{"compound": "antiperovskite PtMn₃N", "space_group": "Pm-3m, no. 221", "method": "DFT-r2SCAN", "remark": "not the ground state", "net magnetic moment [μB/formula unit]": 11.10}
{"compound": "trigonal VTi₂C₃", "space_group": "P-3m1, no. 164", "method": "DFT-r2SCAN", "magnetic moment per formula unit [μB]": 0.00}
{"compound": "hexagonal VNaB₄", "space_group": "P6/mmm, no. 191", "method": "DFT-r2SCAN", "magnetic moment [μB per formula unit]": 0.00}
{"compound": "Ba4As2Se", "space_group": "I-42d", "method": "DFT-r2SCAN", "total magnetic moment per formula unit [μB]": 0.00}
{"compound": "rhombohedral SnCa₃Te₄", "space_group": "R-3m, no. 166", "method": "DFT-HSE06", "total spin moment [μB/formula unit]": 0.00}
{"compound": "tetragonal NiLaB", "space_group": "P4/nmm, no. 129", "method": "DFT-r2SCAN", "remark": "the magnetic order is undecided", "net moment [μB/formula unit]": 0.00}
{"compound": "monoclinic NaZrO₅P", "space_group": "C2/c, no. 15", "method": "r2SCAN+rVV10", "total spin moment per formula unit [μB]": 0.00}
{"compound": "rhombohedral FePt", "space_group": "R-3m, no. 166", "method": "r2SCAN+SOC", "magnetic moment [μB per formula unit]": 3.38}